Compound & Space group & Method & Result \\
\hline
spinel ZnCo$_{2}$O$_{4}$ & - & r2SCAN+U & cell volume V 525.3 Å³; number of formula units Z 8 \\
Nb$_{5}$V$_{2}$ & R-3m, #166 & DFT-r2SCAN & cell volume V (hexagonal axes, Z = 3) 350.6 Å³ \\
Mg$_{2}$CdCaO$_{4}$ & Cm, #8 & DFT-r2SCAN & cell volume V 229.8 Å³; number of atoms in the cell 16 \\
Na$_{2}$HgThS$_{4}$ & P2/m, #10 & DFT-r2SCAN & cell volume V 188.7 Å³; number of atoms in the cell 8; volume per atom 23.59 Å³ \\
NaClO$_{4}$ & F-43m, #216 & DFT-r2SCAN & cell volume V 617.0 Å³; number of formula units Z 4 \\
CaCu$_{2}$O$_{2}$ & I4$_{1}$/amd, #141 & DFT-HSE06 & cell volume V 267.4 Å³; number of atoms in the cell 20 \\
Sn7Ge6PbSi2 & Pm & DFT (LDA) & cell volume V (16 atoms) 432.2 Å³ \\
Na$_{5}$TaO$_{5}$ & C2/c, #15 & DFT-r2SCAN & cell volume V 610.7 Å³; number of atoms in the cell 44; volume per atom 13.88 Å³ \\
Ni$_{7}$Cu$_{2}$ & C2/m, #12 & BEEF-vdW & cell volume V (18 atoms) 203.3 Å³; volume per atom 11.29 Å³ \\
Hf$_{9}$W$_{4}$S & P6$_{3}$/mmc, #194 & DFT-r2SCAN & cell volume V (28 atoms) 557.8 Å³ \\
YMoN$_{3}$ & Pna2$_{1}$, #33 & DFT-r2SCAN & cell volume V (20 atoms) 243.6 Å³ \\
In2W2O7 & P-1 & DFT-r2SCAN & cell volume V (22 atoms) 383.7 Å³ \\